First-principles data

- NbRh3 in Pm-3m: AM05 cell volume 56.75 Å³, number of formula units Z 1, volume per atom 14.19 Å³
- orthorhombic cesium thallium vanadium oxide Cs₂Tl₃VO₄ in Ibam: PBE+U cell volume (Z = 4) 1303 Å³